Computed values

When GdDyH2I4 [P-6m2, #187] is calculated with r2SCAN+rVV10 (remark: 4f levels left out), the calculated least direct gap is 2.71 eV.